Task: estimate the DFT (r2SCAN) result for Li₇In₂ (P3̄m1).
Answer: orbital-resolved DOS at EF for In 5s (eV⁻¹ per In atom) 0.043 and orbital-resolved DOS at EF for In 5p (eV⁻¹ per In atom) 1.54

Q: What does DFT (r2SCAN) give for Na₃Pd₅F₁₂ (C2/m)?
A: The orbital-resolved DOS at EF for Pd 4d (eV⁻¹ per Pd atom) is 0.29 and the orbital-resolved DOS at EF for F 2p (eV⁻¹ per F atom) is 0.022.

Q: What does DFT (r2SCAN) give for CuAmOSe (P4/nmm)?
A: The orbital-resolved DOS at EF for Cu 3d (eV⁻¹ per Cu atom) is 0.25, the orbital-resolved DOS at EF for Am 6d (eV⁻¹ per Am atom) is 0.053, the orbital-resolved DOS at EF for Am 5f (eV⁻¹ per Am atom) is 0.97, the orbital-resolved DOS at EF for O 2p (eV⁻¹ per O atom) is 0.13 and the orbital-resolved DOS at EF for Se 4p (eV⁻¹ per Se atom) is 0.38.

Task: estimate the DFT (r2SCAN) result for ScTi₄S₈ (R3̄m).
Answer: orbital-resolved DOS at EF for Sc 3d (eV⁻¹ per Sc atom) 0.35, orbital-resolved DOS at EF for Ti 3d (eV⁻¹ per Ti atom) 1.22 and orbital-resolved DOS at EF for S 3p (eV⁻¹ per S atom) 0.099

Q: What does r2SCAN+rVV10 give for TaNiSe5 (Cmcm)?
A: The orbital-resolved DOS at EF for Ni 3d (eV⁻¹ per Ni atom) is 0.18, the orbital-resolved DOS at EF for Ta 5d (eV⁻¹ per Ta atom) is 0.11 and the orbital-resolved DOS at EF for Se 4p (eV⁻¹ per Se atom) is 0.23.

Q: What does r2SCAN+rVV10 give for TiSbS₄ (P2/m)?
A: The orbital-resolved DOS at EF for Ti 3d (eV⁻¹ per Ti atom) is 0.94, the orbital-resolved DOS at EF for Sb 5s (eV⁻¹ per Sb atom) is 0.38, the orbital-resolved DOS at EF for Sb 5p (eV⁻¹ per Sb atom) is 0.031 and the orbital-resolved DOS at EF for S 3p (eV⁻¹ per S atom) is 0.23.

Task: estimate the DFT (r2SCAN) result for Ta₂Ru₃Rh₃ (Pmmm).
Answer: orbital-resolved DOS at EF for Ta 5d (eV⁻¹ per Ta atom) 0.40, orbital-resolved DOS at EF for Ru 4d (eV⁻¹ per Ru atom) 1.20 and orbital-resolved DOS at EF for Rh 4d (eV⁻¹ per Rh atom) 0.62

Task: estimate the DFT (r2SCAN) result for Au₂Sb (Cmcm).
Answer: orbital-resolved DOS at EF for Au 5d (eV⁻¹ per Au atom) 0.12, orbital-resolved DOS at EF for Sb 5s (eV⁻¹ per Sb atom) 0.038 and orbital-resolved DOS at EF for Sb 5p (eV⁻¹ per Sb atom) 0.60